[DFT-PBEsol] monoclinic SnSeO5 in C2/c, no. 15, at 3 gigapascals: volume = 13.7 Å3/atom
[DFT-r2SCAN] YZrGe in P4/nmm: Vzz at the Y nucleus = -4.41 ×10²¹ V/m², Y-site field-gradient asymmetry parameter = 0.00, Vzz at the Zr nucleus = -2.42 ×10²¹ V/m², Zr-site field-gradient asymmetry parameter = 0.00, magnitude of e²qQ/h at the Zr site = 10.3 MHz, maximum zirconium nuclear quadrupole resonance (NQR) frequency = 3.08 MHz
[DFT-r2SCAN] orthorhombic Tm3Rh3Ga8 in Immm, no. 71: R at λ = 450 nm = 50 %, R at λ = 550 nm = 52 %, R at λ = 633 nm = 53 %, R at λ = 650 nm = 52 %
[DFT-r2SCAN] tetragonal Pd4CuGaAs in P4/mmm, no. 123: unscreened free-carrier plasma energy ħω_p = 5.22 eV, smallest eigenvalue of the unscreened plasma frequency tensor = 4.75 eV, LSPR quality factor −ε′/ε″ (λ = 633 nm) = 0.26, solar-weighted absorptance of an optically thick sample = 38 %, T_vis of a 10 nm film = 25 %, width of the hyperbolic region = 0.00 eV
[DFT-r2SCAN] cubic Ta3VC4 in Pm-3m, no. 221: computed energy band gap = 0.00 eV
[DFT-PBEsol] rhombohedral Ca2NCl in R-3m, no. 166, strained +3% in shear between [1-100] and [11-20]: average distance from each atom to its closest neighbor = 2.522 Å, shortest center-to-vertex distance in the Cl coordination polyhedron = 2.907 Å, maximum first-shell bond length around chlorine = 2.940 Å
[rev-vdW-DF2] monoclinic GeAsS3 in C2/m, no. 12: volume = 22.9 Å3/atom
[DFT-r2SCAN] amorphous Fe0.41Co0.23Zr0.13B0.23 alloy (remark: a learned potential made the glass): volumetric mass density = 7.359 g/cm^3, E_form = -0.088 eV per atom